Calculated properties

* monoclinic HoDy2Na3S6 (space group C2/m): r²SCAN a-axis hole mass m_h,a 0.78 mₑ, hole eff. mass (b direction) 0.78 mₑ, effective mass of holes along c* 2.7 mₑ